{"compound": "Sn2SiGeO8", "space_group": "P1", "method": "r2SCAN meta-GGA", "unit cell volume [Å³]": 199.8, "number of atoms in the cell": 12}